Simulation summary

[r²SCAN+U+rVV10] NiCo₃O₈ (nickel cobalt oxide) (R3̄m): electron density of states mass = 5.0 m_e, effective density of conduction states at 300 K = 2.8e+20 per cm³, distance to the next conduction band of its spin = 0.06 eV, hole mass = 2.3 m_e, hole density of states mass = 6.5 m_e, effective density of valence states at 300 K = 4.2e+20 per cm³
[r²SCAN+U] MnCmGe₂O₇ (Cmme): electron density of states mass = 4.9 m_e, effective density of conduction states at 300 K = 2.8e+20 per cm³, distance to the next conduction band of its spin = 0.00 eV, hole mass = 4.5 m_e, hole density of states mass = 4.2 m_e, effective density of valence states at 300 K = 2.2e+20 per cm³
[r²SCAN+rVV10] C₁₇H₁₂F₄O (P1̄): electron density of states mass = 9.2 m_e, effective density of conduction states at 300 K = 7.1e+20 per cm³, distance to the next conduction band = 0.03 eV, hole mass = 2.3 m_e, hole density of states mass = 3.9 m_e, effective density of valence states at 300 K = 1.9e+20 per cm³
[r2SCAN] Li3Y3HfS8 (R-3m): electron density of states mass = 0.61 m_e, effective density of conduction states at 300 K = 1.2e+19 per cm³, distance to the next conduction band = 0.16 eV, hole mass = 1.1 m_e, hole density of states mass = 3.2 m_e, effective density of valence states at 300 K = 1.5e+20 per cm³
[r2SCAN] Rb₂MoO₄ (rubidium molybdenum oxide) (Pnma): electron density of states mass = 10 m_e, effective density of conduction states at 300 K = 8.3e+20 per cm³, distance to the next conduction band = 0.00 eV, hole mass = 10 m_e, hole density of states mass = 8.1 m_e, effective density of valence states at 300 K = 5.8e+20 per cm³
[r²SCAN+rVV10] ScH₂I₃ (P6₃/mmc): electron density of states mass = 1.0 m_e, effective density of conduction states at 300 K = 2.6e+19 per cm³, distance to the next conduction band = 1.09 eV, hole mass = 1.2 m_e, hole density of states mass = 1.1 m_e, effective density of valence states at 300 K = 3.1e+19 per cm³
[r2SCAN] BaAg₂PdF₆ (barium silver palladium fluoride) (C2/m): electron density of states mass = 6.4 m_e, effective density of conduction states at 300 K = 4.1e+20 per cm³, distance to the next conduction band = 2.06 eV, hole mass = 5.1 m_e, hole density of states mass = 7.8 m_e, effective density of valence states at 300 K = 5.5e+20 per cm³
[r²SCAN+U] BaVWO₆ (barium vanadium tungsten oxide) (C2): electron density of states mass = 7.8 m_e, effective density of conduction states at 300 K = 5.5e+20 per cm³, distance to the next conduction band of its spin = 0.23 eV, distance to the conduction bottom of the other spin = 0.62 eV, hole mass = 12 m_e, hole density of states mass = 9.9 m_e
[r²SCAN+rVV10] PrAsTe (Pnma): electron density of states mass = 0.31 m_e, effective density of conduction states at 300 K = 4.4e+18 per cm³, distance to the next conduction band = 0.00 eV, hole mass = 0.37 m_e, hole density of states mass = 1.1 m_e, effective density of valence states at 300 K = 2.9e+19 per cm³
[r2SCAN] ScGaAl₂S₆ (scandium gallium aluminum sulfide) (C2/c): electron density of states mass = 1.6 m_e, effective density of conduction states at 300 K = 5.3e+19 per cm³, distance to the next conduction band = 0.25 eV, hole mass = 1.4 m_e, hole density of states mass = 2.8 m_e, effective density of valence states at 300 K = 1.2e+20 per cm³
[r²SCAN+rVV10] GdDyH2I4 (P-6m2): electron density of states mass = 26 m_e, effective density of conduction states at 300 K = 3.3e+21 per cm³, distance to the next conduction band of its spin = 0.00 eV, hole mass = 1.2 m_e, hole density of states mass = 2.0 m_e, effective density of valence states at 300 K = 6.9e+19 per cm³
[r²SCAN+U+rVV10] Rb₂MnFeCl₆ (rubidium manganese iron chloride) (Immm): electron density of states mass = 2.1 m_e, effective density of conduction states at 300 K = 7.6e+19 per cm³, distance to the next conduction band of its spin = 0.32 eV, distance to the conduction bottom of the other spin = 1.07 eV, hole mass = 5.7 m_e, hole density of states mass = 3.0 m_e